Simulation summary

## CaO3W in Imma
SevenNet-0 (machine-learned potential) results
volume of the conventional unit cell (Z = 4): 257.1 Å³

## Ag2Cr2S6Ti in P-31m
r2SCAN results
volume of the unit cell: 202.7 Å³
number of atoms in the cell: 11

## O5Sc2Ti in Cmc2_1
r2SCAN+U+rVV10 results
unit cell volume (32 atoms): 397.4 Å³

## Mg3ZnO4 in I4/mmm
PBE results
unit cell volume: 155.9 Å³
number of formula units Z: 2

## AuScSe2 in P3m1
PET-OMAD-S (machine-learned potential) results
cell volume: 100.2 Å³
number of atoms in the cell: 4

## CaIr3Ti2 in P4/mmm
SevenNet-0 (machine-learned potential) results
unit cell volume (Z = 1): 101.6 Å³
volume per atom: 16.93 Å³

## KFeMo2O8 in P-3m1
r2SCAN results
volume of the unit cell (12 atoms): 197.4 Å³
volume per atom: 16.45 Å³

## TaCuCo4 in F-43m
PBEsol results
cell volume V (24 atoms): 276.6 Å³
volume per atom: 11.53 Å³

## HfO6SbY in P-31c
PBE results
unit cell volume: 244.4 Å³
number of formula units Z: 2

## TaC in F-43m
PBE results
unit-cell volume (8 atoms): 112.9 Å³
volume per atom: 14.11 Å³

## TiSe in Pnma
SevenNet-l3i5 (machine-learned potential) results
unit cell volume (Z = 4): 141.6 Å³

## Cs2RhCl5 in P4/mmm
r2SCAN results
cell volume V: 265.4 Å³
number of atoms in the cell: 8
volume per atom: 33.18 Å³

## Mg2Zr3Sn3N in P63/mcm
r2SCAN results
conventional cell volume (18 atoms): 351.5 Å³

## BeH3N in I2_12_12_1
r2SCAN results
volume of the conventional unit cell: 146.4 Å³
number of formula units Z: 4

## Ge2Ni2Th in I4/mmm
r2SCAN results
unit cell volume: 167.5 Å³
number of formula units Z: 2

## V3IrN in Pm-3m
PBEsol results
cell volume (Z = 1): 58.05 Å³

## Ag4As6HgO24PbZn4 in C2
r2SCAN results
unit cell volume: 1010 Å³
number of atoms in the cell: 80

## LiO3Ta in P4/mbm
MACE-MPA-0 (machine-learned potential) results
cell volume: 116.6 Å³
number of atoms in the cell: 10

## As2BGa in P-4m2
PBEsol results
conventional cell volume (Z = 1): 71.33 Å³

## Heusler Co2FeSn in Fm-3m
PBEsol results
unit-cell volume: 205.6 Å³
number of atoms in the cell: 16

## La2PdRu in Fm-3m
r2SCAN results
conventional cell volume: 374.8 Å³
number of formula units Z: 4

## BiSbTe3 in P2_1/m
PBE+D3(BJ) results
volume of the conventional unit cell (10 atoms): 324.8 Å³

## KPaS4Tl2 in P2/m
r2SCAN+rVV10 results
volume of the unit cell (8 atoms): 224.6 Å³
volume per atom: 28.08 Å³

## Ba2Cl2SiSr in Immm
rVV10 results
volume of the conventional unit cell (12 atoms): 407.1 Å³